In3BP3As [Amm2, No. 38]; OFR2; cell volume (16 atoms): 356.6 Å³
Y2TaNbSe8 [C2, No. 5]; HSE06 hybrid DFT; unit-cell volume: 593.5 Å³; number of formula units Z: 2
K2Mg(SeO3)2 [R-3m, No. 166]; r2SCAN meta-GGA; unit-cell volume (hexagonal axes, 33 atoms): 490.1 Å³
In2Ta2O5 [Cmcm]; r2SCAN meta-GGA; unit cell volume: 2441 Å³; number of atoms in the cell: 144
Sn6O [P-31m]; CHGNet 0.3.0 (machine-learned potential); volume of the unit cell (Z = 1): 173.4 Å³; volume per atom: 24.77 Å³
CaAlCuS3 [Cmcm, No. 63]; r2SCAN meta-GGA; unit cell volume: 425.3 Å³; number of atoms in the cell: 24
AgCo [P4/mmm, No. 123]; DFT (PBEsol); unit-cell volume (Z = 1): 27.31 Å³
MgBeHg2S4 [I-42m, No. 121]; PET-OMat-S (machine-learned potential); unit cell volume (Z = 2): 355.5 Å³; volume per atom: 22.22 Å³
Au4GaSb [P-1]; r2SCAN meta-GGA; unit-cell volume (Z = 1): 119.0 Å³
Y5Au2Sn [I4/mcm]; r2SCAN meta-GGA; unit cell volume: 853.8 Å³; number of formula units Z: 4
Ba2Pd4GeBi3 [P-4m2, No. 115]; r²SCAN+rVV10; cell volume V (10 atoms): 247.7 Å³
InGaAl2P4 [Cm, No. 8]; DFT-LDA; volume of the unit cell (16 atoms): 336.8 Å³
IrSi2 [Fm-3m, No. 225]; LAK; cell volume V (Z = 4): 183.5 Å³; volume per atom: 15.29 Å³
HfCrB4 [Cmmm, No. 65]; DFT (PBEsol); unit cell volume (Z = 4): 209.0 Å³
BeGa2SiN4 [Pc, No. 7]; r2SCAN meta-GGA; unit cell volume: 156.0 Å³; number of formula units Z: 2
Hf4MoSe8Te2 [P3m1, No. 156]; rev-vdW-DF2; volume of the unit cell: 371.0 Å³; number of formula units Z: 1
Ni12AlSi3 [P4/mmm]; DFT-LDA; unit-cell volume: 163.6 Å³; number of formula units Z: 1; volume per atom: 10.23 Å³
MnPdAs [P-62m]; r2SCAN meta-GGA; unit cell volume: 145.3 Å³; number of atoms in the cell: 9; volume per atom: 16.14 Å³
Mn3In2Cl8 [R-3m, No. 166]; r²SCAN+rVV10; unit-cell volume (hexagonal axes): 1048 Å³; number of formula units Z: 3; volume per atom: 26.87 Å³
GaSiSbN4 [R3, No. 146]; DFT (PBEsol); cell volume V (hexagonal axes): 359.0 Å³; number of atoms in the cell: 21; volume per atom: 17.09 Å³
zinc-blende GaP [F-43m]; PBE+D3; unit cell volume (8 atoms): 163.7 Å³
AuAsF8 [P-1, No. 2]; r²SCAN+D4; volume of the unit cell: 281.2 Å³; number of formula units Z: 2
AgGaTeS [Cc, No. 9]; r²SCAN+rVV10; cell volume V (16 atoms): 405.4 Å³; volume per atom: 25.34 Å³
Ba4F4ICl3 [I4mm, No. 107]; DFT (PBEsol); volume of the conventional unit cell: 583.3 Å³; number of formula units Z: 2